Calculated properties

r²SCAN gives anatase-type O2Sn a formation energy of -1.78 eV/atom. Measurements on O2Sn (rutile, P42/mnm) find a formation enthalpy of -138.8 kcal/mol.

mBEEF predicts that PSSb2Sc4 (P4/mmm) has a formation energy of -1.32 eV/atom.

r²SCAN gives Fe2Mn3N3 (I4/mmm) a formation energy of -0.40 eV/atom.

r2SCAN+U predicts that FeLa2NiO6 (C2/m) has a formation energy of -2.65 eV/atom.

r²SCAN gives Dy15F11H4O15 (Cm) a formation energy of -3.78 eV/atom.

PBEsol gives IrRhZnSi (F-43m) a formation energy of -0.57 eV/atom.

r²SCAN predicts that Al3Ba3N5 (P-1) has a formation energy of -1.17 eV/atom.

MACE-MPA-0 (machine-learned potential) predicts that ordered Sn0.25Si0.75O2 (C2) has a formation energy of -2.60 eV/atom.

r2SCAN-L gives AgLiMgY (Pmm2) (2 + 2 superlattice) (remark: doubtful: it includes the strain energy of another functional's geometry) a formation energy of -0.10 eV/atom.

r²SCAN gives Au4HfSc (P4/mmm) a formation energy of -0.76 eV/atom.

HSE06 predicts that Cs3O4V (Imm2) has a formation energy of -2.17 eV/atom.

PET-OMat-S (machine-learned potential) gives Co4HfV3 (Im-3m) a formation energy of -0.11 eV/atom.

r²SCAN gives Ag3Al4AuLa2 (P-4m2) a formation energy of -0.48 eV/atom.

r²SCAN predicts that AuIn8Y2 (P4/mmm) has a formation energy of -0.43 eV/atom.

r²SCAN predicts that GeMo3Nb4 (Im-3m) has a formation energy of -0.17 eV/atom.

HSE06 predicts that As16Ge8SrZn7 (P-4) has a formation energy of -0.20 eV/atom.

r2SCAN+rVV10 gives C9H10N4O2 (P-1) a formation energy of -0.07 eV/atom.

r2SCAN+rVV10 predicts that CoDy5Sb2 (Pnma) has a formation energy of -0.81 eV/atom.

TM predicts that AsCs4Hg2P (P-6m2) (remark: doubtful: it includes the strain energy of another functional's geometry) has a formation energy of -0.16 eV/atom.

r2SCAN+U gives Ba2CuF14Ti2 (C2/c) a formation energy of -3.57 eV/atom.

r²SCAN predicts that TiIn (Pnma) has a formation energy of -0.20 eV/atom.

r²SCAN gives AgHgPd2 (P4/mmm) a formation energy of -0.16 eV/atom.

PBEsol predicts that NbS5Ta (C2) has a formation energy of -0.77 eV/atom.

PET-OMat-S (machine-learned potential) predicts that Ba2Cu2In (Immm) (remark: doubtful: it relaxed to a cell whose proportions differ from the given one's by over 8%) has a formation energy of -0.15 eV/atom.